Within r2SCAN, Ni2Al (Cmc21) is found to have a unit-cell volume of 139.6 Å³ and a number of atoms in the cell of 12. cubic lanthanum aluminium oxide (Pm-3m, #221) was studied in r2SCAN, where its volume of the unit cell equals 54.31 Å³ and its number of formula units Z equals 1. Within r2SCAN+D3(BJ), monoclinic In3Bi3S2Se2Te5 (Cm, #8) is found to have a volume of the conventional unit cell (30 atoms) of 918.6 Å³ and a volume per atom of 30.62 Å³. tetragonal NaLi3Cl4 (I-42m, #121) was studied in HSE06, where its unit cell volume equals 362.1 Å³ and its number of formula units Z equals 2. trigonal PbMn2O6 (P-31m, #162) was studied in HSE06 (remark: not the ground state), where its conventional cell volume (9 atoms) equals 94.79 Å³. Ag3B5O9 (P212121) was studied in r2SCAN, where its conventional cell volume equals 699.0 Å³ and its number of atoms in the cell equals 68. Within PBEsol, rhombohedral GaAl4P5 (R3m, #160) is found to have a unit cell volume (hexagonal axes, 30 atoms) of 612.0 Å³. 1T-palladium disulfide (P-3m1, #164) was studied in vdW-DF2, where its volume of the conventional unit cell equals 62.64 Å³ and its number of atoms in the cell equals 3. monoclinic Ca2CuAu (P2_1/m, #11) was studied in r2SCAN, where its unit-cell volume equals 195.8 Å³, its number of formula units Z equals 2 and its volume per atom equals 24.48 Å³. VS2 (P-3m1) was studied in r2SCAN+D3(BJ), where its unit-cell volume equals 50.54 Å³ and its number of formula units Z equals 1. filled skutterudite PrFe4P12 was studied in rVV10, where its volume of the conventional unit cell equals 494.7 Å³ and its number of atoms in the cell equals 34. cubic Ba2ZnOsO6 (Fm-3m, #225) was studied in MACE-MPA-0 (machine-learned potential), where its volume of the conventional unit cell (Z = 4) equals 557.3 Å³. hexagonal LiYbCd (P-6m2, #187) was studied in r2SCAN, where its unit cell volume (Z = 3) equals 225.3 Å³. BeO (I4/m) was studied in MS1, where its unit cell volume (Z = 8) equals 128.0 Å³. Within MACE-MPA-0 (machine-learned potential), orthorhombic Ni2Pt3PdSi3 (Amm2, #38) is found to have a cell volume V (Z = 2) of 248.6 Å³. Within PBEsol, RbNaI2O6 (Pm) is found to have a cell volume V of 175.2 Å³, a number of formula units Z of 1 and a volume per atom of 17.52 Å³. T′-phase lanthanum copper oxide was studied in r2SCAN, where its cell volume V (14 atoms) equals 201.2 Å³ and its volume per atom equals 14.37 Å³. Within Stillinger-Weber (force field), orthorhombic HgZn3Se3Te (Imm2, #44) is found to have a volume of the conventional unit cell of 814.4 Å³ and a number of formula units Z of 4. rhombohedral Tl2Mn3F8 (R-3m, #166) was studied in r2SCAN+U, where its conventional cell volume (hexagonal axes, 39 atoms) equals 698.5 Å³. rhombohedral MgTaI4 (R-3m, #166) was studied in r2SCAN+D3(BJ), where its volume of the conventional unit cell (hexagonal axes) equals 563.0 Å³ and its number of atoms in the cell equals 18. half-Heusler NaMgP (F-43m, #216) was studied in r2SCAN, where its cell volume V (12 atoms) equals 253.3 Å³. Within r2SCAN, Sc4TiN5 (I4/mmm) is found to have a unit cell volume of 218.8 Å³ and a number of atoms in the cell of 20. Within r2SCAN, La12MgNi6 (Im-3) is found to have a unit cell volume (Z = 2) of 1078 Å³ and a volume per atom of 28.38 Å³. EuMgPd (Pnma) was studied in BEEF-vdW, where its unit cell volume equals 295.1 Å³ and its number of formula units Z equals 4.